First-principles data

Compound; Symmetry; Theory; Result
KAgZrSeS2; P2_1/m; DFT (r2SCAN); volume of the unit cell (12 atoms) 292.4 Å³
hcp Ho; -; DFT (LDA); "volume of the unit cell (2 atoms) 55.86 Å³; volume per atom 27.93 Å³"
Ba2Ag5Al3; Ibam; DFT (r2SCAN); volume of the unit cell (Z = 4) 953.2 Å³
SrHfN2; I41/amd; hybrid DFT (HSE06); "volume of the unit cell 230.9 Å³; number of formula units Z 4; volume per atom 14.43 Å³"
Ni2PdPt6; C2/m; DFT (r2SCAN); "volume of the unit cell 261.0 Å³; number of atoms in the cell 18"
NaCd2GaSe3S; Cm; MACE-MPA-0+D3(BJ) (machine-learned potential); "volume of the unit cell (16 atoms) 424.7 Å³; volume per atom 26.54 Å³"
LuBO3; P6_3/m; PBE0; volume of the unit cell (Z = 12) 722.4 Å³
TiTaSi2; P-6m2; DFT-PBEsol; "volume of the unit cell 60.65 Å³; number of atoms in the cell 4"
Hf4InSnN2; P-6m2; DFT-PBEsol; volume of the unit cell (Z = 1) 130.8 Å³
LaAlSi2; P-3m1; SG4; volume of the unit cell (Z = 2) 167.4 Å³
PtCu; P4/mmm; DFT-PBE; "volume of the unit cell 27.76 Å³; number of atoms in the cell 2; volume per atom 13.88 Å³"
h-BN; P63/mmc; GFN1-xTB (tight binding); "volume of the unit cell (4 atoms) 36.75 Å³; volume per atom 9.189 Å³"